Simulation summary

Formula	Space group	Theory	Remark	Result
YPdPtAu	Pmmm	r2SCAN meta-GGA	-	elastic constant (C44) 69.4 GPa; elastic constant (C55) 57.4 GPa; elastic constant (C66) 60.0 GPa
Ca2Pt4AgSi3	P-4m2	r2SCAN meta-GGA	elastically unstable	elastic constant (C11) 146 GPa; elastic constant (C12) 99.4 GPa; elastic constant (C13) 133 GPa; elastic constant (C33) 180 GPa; elastic constant (C44) 15.3 GPa; elastic constant (C66) -2.4 GPa
YNi4Pt	Cmmm	r2SCAN meta-GGA	-	elastic constant (C44) 66.6 GPa; elastic constant (C55) 84.7 GPa; elastic constant (C66) 79.5 GPa
ScAlB4	Cmmm	r2SCAN meta-GGA	-	elastic constant (C11) 557 GPa; elastic constant (C12) 67.4 GPa; elastic constant (C13) 29.4 GPa; elastic constant (C22) 536 GPa; elastic constant (C23) 42.0 GPa; elastic constant (C33) 387 GPa
FeB2	P63/mmc	r2SCAN meta-GGA	-	elastic constant (C11) 426 GPa; elastic constant (C12) 199 GPa; elastic constant (C13) 92.8 GPa; elastic constant (C33) 786 GPa; elastic constant (C44) 253 GPa
La4AsSe2S	P2/m	r2SCAN+rVV10	-	elastic constant (C44) 63.9 GPa; elastic constant (C55) 63.0 GPa; elastic constant (C66) 44.2 GPa; elastic constant (C15) -26.7 GPa; elastic constant (C25) 27.2 GPa; elastic constant (C35) 0.6 GPa
IrPd3Sn4	Pm	r2SCAN meta-GGA	-	elastic constant (C46) -1.6 GPa
Sc2Zn3Ga3	Pmmm	r2SCAN meta-GGA	-	elastic constant (C11) 158 GPa; elastic constant (C12) 48.0 GPa; elastic constant (C13) 61.1 GPa; elastic constant (C22) 157 GPa; elastic constant (C23) 54.3 GPa; elastic constant (C33) 158 GPa